Calculated properties

Compound; Symmetry; System; Method; Result
C8HN4O2Rb; P21/c; (100) surface, ending in OH over RbCN2, from the bulk band edges; r2SCAN+rVV10; surface electron affinity 3.97 eV
CsCuUTe₃; Cmcm, #63; -; r2SCAN+rVV10; largest sphere-integrated spin magnetisation 2.17 Bohr magnetons
MoO₃(010) surface; Pc, #7; outermost layer O, subsurface MoO; DFT (r2SCAN); surface relaxation Δz of the outer O atoms (relative to the slab center, outward positive) 0.03 Å
NbWSi₄; C2/m, #12; -; DFT (r2SCAN); "Nb 4d projected DOS at the Fermi level (states/eV per Nb atom) 0.62; W 5d projected DOS at the Fermi level (states/eV per W atom) 0.48; Si 3p projected DOS at the Fermi level (states/eV per Si atom) 0.074"
La2Pd2Pt4Si; I4/mmm; -; DFT (r2SCAN); "ε″ (interband, 0.5 eV) 63; ε″ (interband, 0.75 eV) 43; ε″ (interband, 1 eV) 32; ε″ (interband, 1.25 eV) 31; ε″ (interband, 1.5 eV) 27; ε″ (interband, 2 eV) 17"
Mn₂RuSn; I4̄m2, #119; -; DFT-PBEsol; "electron phonon coupling lambda (carriers by spin, other) 0.11; transport electron phonon coupling (carriers by spin, other) 0.12"
BaPdThSe3; Cmcm; -; r2SCAN+rVV10; "barycentre of the filled part of the Th 5f band referenced to the valence band edge Ev -1.86 eV; 4p orbital population per Se atom (occupied states) 4.7; barycentre of the filled part of the Se 4p band referenced to the valence band edge Ev -3.17 eV"
ThCu₄Hg; F4̄3m, #216; -; DFT (r2SCAN); "modulus of rigidity (G) 46 GPa; Young's modulus 124 GPa"
SrMg₃TiN₄; Cm, #8; -; DFT (r2SCAN); "√⟨u_a²⟩ of Sr at 298 K 0.085 Å; rms displacement of Sr along the b axis at 298 K 0.090 Å; 298 K rms displacement ⟨u_c²⟩^(1/2) of strontium atoms 0.081 Å; √⟨u_a²⟩ of Mg at 298 K 0.073 Å; rms displacement of Mg along the b axis at 298 K 0.071 Å; 298 K rms displacement ⟨u_c²⟩^(1/2) of magnesium atoms 0.073 Å"
La2ZrRh4As3; P-4m2; -; DFT (r2SCAN); mean atomic volume 19.2 Å³ per atom
BiIn₂GaS₆; P2₁/m, #11; mobile electrons; r2SCAN+SOC; "peak thermoelectric power factor per relaxation time at 300 K 5.7 ×10¹⁰ W/(m K² s); peak thermoelectric power factor per relaxation time at 600 K 12 ×10¹⁰ W/(m K² s); peak thermoelectric power factor per relaxation time at 900 K 18 ×10¹⁰ W/(m K² s)"
C₁₄H₁₈N₁₂O₈Zn; P1̄, #2; -; hybrid DFT (HSE06); "computed direct band gap 4.11 eV; computed E_gap with SO coupling 4.08 eV"
Ir₂CuZn₅; I4/mmm, #139; -; vdW-DF-cx; computed electronic band gap 0.00 eV
Sr4SeS3; C2/m; at 300 K; r2SCAN+rVV10; "phonon thermal conductivity 7.5 W/m-K; isotopically pure lattice thermal conductivity 7.5 W/m-K; polycrystalline lattice thermal conductivity (100 nm grain size) 4.6 W/m-K; thermal diffusivity due to phonons 5.3 mm²/s; constant-volume heat capacity 1.41 MJ/(m³ K); Cv-weighted anharmonic phonon linewidth as % of frequency 1.0"
CaZnSi₃O₈; P1̄, #2; neutral missing O atom (v_O), O-rich chemical potentials, position 2i, (x, y, z) = (0.27, 0.84, 0.35); DFT (r2SCAN); "unrelaxed defect formation energy 5.87 eV; total magnetic moment change ΔM 0.0 Bohr magnetons"
Ra2GdOsO6; Fm-3m; -; r2SCAN+SOC; orbital magnetic moment of oxygen with spins along c 0.007 Bohr magnetons
C8H5F6NO4S2; Fdd2; -; r2SCAN+rVV10; electron band mass 5.20 m₀
ScRuSn; P4/nmm; -; DFT (r2SCAN); "ε″ (interband, 3 eV) 13; ε″ (interband, 5 eV) 7.0"
NH₄FrF₂; Pnma, #62; -; DFT (r2SCAN); "E_hull 0.0 meV per atom; ρ_calc 4.36 g/cm3; ΔEf with SOC -1.399 eV atom⁻¹"
NiCu; Pmmn; -; DFT (r2SCAN); "EFG tensor eigenvalue Vzz for Ni -2.27 ×10²¹ V/m²; quadrupole asymmetry parameter for nickel 0.19; unsigned quadrupole coupling constant (QCC) of Ni 8.90 MHz; highest NQR transition frequency for Ni 4.48 MHz; EFG tensor eigenvalue Vzz for Cu -0.41 ×10²¹ V/m²; quadrupole asymmetry parameter for copper 0.16"
AgRuNi₂C; P4/mmm, #123; -; MACE-MPA-0 (machine-learned potential); bulk modulus K 183 GPa
Ta₂MnB₂; Immm, #71; -; DFT (r2SCAN); net magnetic moment μ 0.00 μ_B/atom
Rb2CsNbO4; I-42m; -; DFT-PBEsol; bulk modulus K 28 GPa
SrMn6O11; Cmc21; at 300 K; r2SCAN+U; "phonon thermal conductivity 3.8 W/m-K; isotopically pure lattice thermal conductivity 3.8 W/m-K; polycrystalline lattice thermal conductivity (100 nm grain size) 3.0 W/m-K; thermal diffusivity due to phonons 1.3 mm²/s; constant-volume heat capacity 2.97 MJ/(m³ K); Cv-weighted anharmonic phonon linewidth as % of frequency 1.7"